Simulation summary

At the r²SCAN level, Y5Pd2In4 (space group Pbam) shows a number of electrons in occupied 4d states per Y atom of 2.0, an EF-referenced center of mass of the occupied Y 4d partial DOS of -2.13 eV, a number of electrons in occupied 4d states per Pd atom of 9.2, an EF-referenced center of mass of the occupied Pd 4d partial DOS of -3.62 eV, a number of electrons in occupied 5s states per In atom of 1.2 and an EF-referenced center of mass of the occupied In 5s partial DOS of -5.79 eV.
At the r²SCAN level, Mg17HgSi9 (space group R3) shows a shear elastic modulus of 49 GPa and an elastic modulus of 115 GPa.
At the r²SCAN level, Zr3InC2 (space group P63/mmc) shows a formation energy from the elements of -0.92 eV/atom.
At the r²SCAN+rVV10 level, NpBr2Cl3 (space group Imm2) shows a formation energy from the elements of -1.56 eV/atom.
According to r²SCAN+rVV10, Hf1 Rb3 S3 (space group C2/m, #12) has a closest Hf–S contact distance of 2.39 Å and a closest Rb–S contact distance of 3.15 Å.
At the r²SCAN level, Rh1 S4 Y5 (space group I4/mmm, #139) shows an interband part of Im ε(ω) at a photon energy of 3 eV of 4.8 and an interband part of Im ε(ω) at a photon energy of 5 eV of 4.7.
At the r²SCAN level, Mg1 Pd1 Zn1 (space group Cmcm, #63) shows a bulk modulus B of 101 GPa.
At the r²SCAN+rVV10 level, Ba1 Mn1 Sr1 Te3 (space group Pnma, #62) shows an energy offset ΔE to the next same-spin valence band of 0.00 eV.
According to r²SCAN, Ni5 Si3 (space group P6₃/mcm, #193) has a mean Bader effective charge QB of Ni of -0.24 e and a mean Bader effective charge QB of Si of 0.39 e.
At the HSE level, SiH3F (space group P21/c) shows a calculated band-gap energy of 7.23 eV.
According to r²SCAN, Al5 Fe1 Hf1 (space group P4/mmm, #123) (external pressure of 2.5 GPa) has a calculated band-gap energy of 0.00 eV.
According to r²SCAN+rVV10, Cl3 Fr2 Tl1 (space group R3̄c, #167) has an energy above hull (E_hull) of 82 meV/atom, a crystal density of 5.35 g/cm³ and a formation energy per atom including spin-orbit coupling of -1.805 eV/atom.
At the DFT-LDA level, a (101) thin film of Co2 Mo1 Ti3 (~9 Å thick ({310} of the parent cubic lattice), outermost Co replaced by Ir) shows a calculated band-gap energy of 0.00 eV.
At the HSE level, Ca1 O6 Sr2 W1 (space group P2₁/c, #14) shows an electronic contribution to the dielectric constant of 3.78, a RI of 1.94, a Δn of 0.016, a reflectance in the transparent region below the gap of 0.103 and an electronic dipole polarizability of 15.9 Å³ per formula unit.
At the r²SCAN level, Ba2 Cu5 Pd5 (space group Pmmm, #47) shows a maximum ρλ over the transport axes of 20.4 ×10⁻¹⁶ Ω m².
At the r²SCAN+rVV10 shifted to the HSE06 gap level, platinum tetrabromide (PtBr₄) (space group P2/c, #13) shows a refractive index extrapolated to infinite wavelength of 2.73, an electronic contribution to the dielectric constant of 7.45, an index of refraction n for 589 nm light of 3.76, a long-wavelength birefringence of 0.074, a double refraction for 589 nm light of 0.501 and an E_onset (direct absorption, α = 1/μm) of 2.00 eV.
According to HSE, Fe1 Li2 O12 P4 (space group Pnna, #52) (remark: the magnetic order is undecided) has a largest atom-resolved magnetic moment of 3.47 Bohr magnetons, a saturation magnetic polarisation Js of 0.00 T and an energy change from FM to the most stable non-FM ordering of 0.0 meV per magnetic atom.
According to PBE0, the (Ga(Al)–Va(N)) defect complex in 2H-aluminium nitride has a trap level Et − Ev (3+/2+) of 1.20 eV, a trap level Et − Ev (2+/+) of 1.21 eV, a trap level Et − Ev (+/0) of 4.45 eV, a trap level Et − Ev (0/-) of 4.88 eV and a trap level Et − Ev (-/2-) of 5.59 eV.
At the r²SCAN+rVV10 level, Fm-3m ThP(100) on Fm-3m TiC(100) shows a work of separation per unit area of 1.53 J/m², a closest atomic contact across the interface of 2.66 Å and a work function of ThP minus that of TiC of -1.70 eV.
According to r²SCAN, bismuth copper oxysulfide (BiCuOS) (space group P4/nmm, #129) has a maximum phonon wavenumber of 518 cm^-1, a highest zone-center longitudinal optical phonon frequency of 517 cm^-1, a mean vibrational frequency of 189 cm^-1, a Debye temp. (from avg. phonon frequency) of 362 K, a largest phonon DOS gap of 0 cm^-1 and a zero-point energy (ZPE) of 35.1 meV/atom.
At the r²SCAN level, Hf3 P2 (space group Pnma, #62) shows an average Bader volume per Hf atom of 15.3 Å^3 and an average Bader volume per P atom of 21.8 Å^3.
At the r²SCAN+rVV10 with HSE06 band edges level, Va(Se) in ordered CdTe₀.₅Se₀.₅ (space group I4̄2d, #122) (remark: further charges may be stable) shows a trap level Et − Ev (2+/0) of 0.79 eV and a trap depth Ec − Et (2+/0) of 0.67 eV.
According to r²SCAN, Ta1 Ti2 (space group P1̄, #2) has a calculated electronic band gap Eg with SOC included of 0.00 eV.
According to r²SCAN, 12H-Na₂Ba₆Cr₂Ru₂O₁₇ has a bandgap pressure coefficient αP of -2.0 meV/GPa, a calculated derivative of the band gap with respect to ln V of 0.16 eV, a calculated direct-gap volume deformation potential aV of 0.14 eV, a volume dependence of the magnetic moment, ∂ln m/∂ln V of 0.29 and a bulk modulus of elasticity of 79.6 GPa.
According to r²SCAN+U and HSE06, Fe1 Ge2 Mg1 O6 (space group C2/c, #15) has a ν of the strongest IR band of 741 cm^-1, a maximum IR mode intensity of 907 km/mol, a summed IR intensity ΣI_IR of 5831 km/mol and a max. polar LO freq. of 886 cm^-1.
According to GGA-PBEsol, Sn(Hf)⁰ in Hf1 Pd1 Sn1 (space group P6₃mc, #186) (36-atom host supercell) has a D(E) averaged from about 0.4 eV below to about 0.4 eV above EF of 0.338 states/eV per atom.
At the PBEsol + SOC level, Au3 Ge4 Ir1 La2 (space group P4mm, #99) shows a (1/ρ)(dρ/dT) at 300 K of 0.35 % per K, a resistivity ρ at T = 77 K of 6.3 μΩ-cm, a 300 K resistivity of a 8 nm line along the most conductive of the three axes of 40 μΩ-cm, a current-weighted carrier mean free path ℓ (300 K) of 6.4 nm, a τ_Drude (300 K) of 9.3 fs and an electronic thermal conductivity from the Wiedemann–Franz law at 300 K of 24 W/m·K.
At the HSE level, Ga2 Lu2 N7 Sc3 (space group I4mm, #107) shows a calculated lowest direct bandgap of 1.054 eV.
At the r²SCAN+rVV10 level, S5 Si1 Ti2 (space group P1̄, #2) shows a volume of 18.7 Å^3/atom.
At the r²SCAN level, Au1 Na1 O8 S2 (space group P2₁/c, #14) shows a S quadrupolar coupling constant CQ (absolute value) of 9.46 MHz and a highest zero-field quadrupole resonance frequency of the S nuclei of 5.03 MHz.
At the r²SCAN level, As1 Pt1 Rh1 (space group F4̄3m, #216) shows a density of states at the Fermi level of 0.76 per eV per atom.
At the r²SCAN level, HfO2 (space group P42/nmc) shows an αe of 3.11, an electron-polaron binding energy Eb of 189 meV, an e⁻ polaron eff. mass of 1.8 m0 and an effective LO phonon energy ħω_LO of 58 meV.